First-principles data

r2SCAN meta-GGA run on Pt5SnSi in P4/mmm finished: formation energy per atom = -0.57 eV per atom
DFT-LDA run on HfZrS2Se2 in P3m1, point defect In_Hf, under +2.4% of biaxial strain in the (0001) plane, 25% In (remark: doubtful) finished: total magnetic moment per cell = 0.224 μB, largest atomic spin magnetic moment = 0.044 μB